Formula  Symmetry  Functional  Width of the hyperbolic range of photon energy [eV]  Chroma C*  Lightness L*  Redness a*  Yellowness b*  Least plasma energy over polarisations [eV]
Nd6Zn5  Immm  r2SCAN  0.00  3  80  -1  3  2.72
ScAg3  Pmmn  r2SCAN  0.00  13  77  1  13  3.70
Lu3NiGa5  P-62m  r2SCAN  0.00  5  79  3  3  3.02
LiGa2  R-3m  r2SCAN  0.00  3  80  2  -2  5.14